We ran r²SCAN on orthorhombic MoPt$_{2}$GeSi$_{2}$ (space group Pmc2$_{1}$) and found that its bulk elastic modulus is 195 GPa.
We ran r²SCAN on Heusler ScPd$_{2}$Al and found that its formation energy per atom is -1.0 eV/atom.